formula & space group & functional & remark & net magnetic moment [μB per formula unit] \\
\hline
Cd1 In2 Mg1 & I4/mmm & r2SCAN+rVV10 & - & 0.00 \\
Bi2OS2 & P4/nmm & r2SCAN+rVV10 & - & 0.00 \\
Cu3 Si1 Te4 & I$\bar{4}$2m & r2SCAN+rVV10 & - & 0.00 \\
Mg1 Mn1 O6 Te1 & P$\bar{3}$1c & hybrid DFT (HSE06) & - & 0.00 \\
Ga5 O12 Sc3 & Pm & DFT (r2SCAN) & - & 0.00 \\
Fe3RhCo2 & P4/mmm & DFT (r2SCAN) & - & 13.75 \\
Tl2MnSnCl6 & R-3 & PBEsol+SOC & not the ground state & 5.00 \\
Bi1 Hf2 Ir1 Pt2 Sb1 Sc1 Sn1 & Imm2 & DFT (r2SCAN) & - & 0.00 \\
S1 Sr1 Te2 & P$\bar{4}$2$_{1}$m & r2SCAN+rVV10 & - & 0.00 \\
MgV4O5 & P3m1 & r2SCAN+U & - & 0.00 \\
C1 Mn3 V3 & Fd$\bar{3}$m & DFT (PBEsol) & - & 2.02 \\
Nb2 O6 Ti1 & P$\bar{3}$m1 & r2SCAN+rVV10 & another spin order may be lower & 0.59 \\
Ga3 Ge1 Sr4 & Amm2 & DFT (r2SCAN) & - & 0.00 \\
andradite (Ca$_{3}$Fe$_{2}$Si$_{3}$O$_{12}$) & - & r2SCAN+D3 & in its own antiferromagnetic order & 0.00 \\
Al20 La1 Ti2 & Fd$\bar{3}$m & r2SCANh & - & 0.00 \\
B4 Ga1 Ge1 Mn10 & I422 & DFT (PBEsol) & another spin order may be lower & 14.91 \\
TiMn6Al3As3 & P-6m2 & DFT (PBEsol) & another spin order may be lower & 11.51 \\
F7 Mn6 O5 & C2 & PBE+U & other calculations of this phase find no net moment & 25.00 \\
Co1 Mn1 Ru1 Si1 & F$\bar{4}$3m & DFT (PBEsol) & - & 4.00 \\
As1 Na1 S2 & Cc & DFT (r2SCAN) & - & 0.00 \\
Co12 Cu3 Pd1 & P$\bar{6}$m2 & DFT (PBEsol) & another spin order may be lower & 18.67 \\
MgHBO2 & C2 & r2SCAN+rVV10 & - & 0.00 \\
NaTlS & Pnma & DFT (r2SCAN) & - & 0.00 \\
Ag1 Ga1 Hg2 Te4 & Pmn2$_{1}$ & r2SCAN+rVV10 & - & 0.00 \\
RbTaOCl4 & P4 & r2SCANh & - & 0.00 \\
F1 Fr1 I1 & I4/mmm & DFT (r2SCAN) & - & 0.00 \\
Al1 Cr1 N4 O2 P2 & Pmc2$_{1}$ & DFT (r2SCAN) & - & 0.00 \\
Ba3Mn2FeO9 & P3m1 & hybrid DFT (HSE06) & another spin order may be lower & 4.00 \\
Fe4 Ge2 Si4 Y3 & Cmmm & DFT (r2SCAN) & the magnetic order is undecided & 0.00 \\
C$_{22}$H$_{24}$N$_{2}$NiO$_{8}$ & P$\bar{1}$ & r2SCAN+rVV10 & - & 2.00 \\
Be1 Cs4 Sn2 Te8 Zn1 & Cc & r2SCAN+rVV10 & - & 0.00 \\
As1 Cs2 Eu2 Sb1 & P4mm & hybrid DFT (HSE06) & another spin order may be lower & 14.00 \\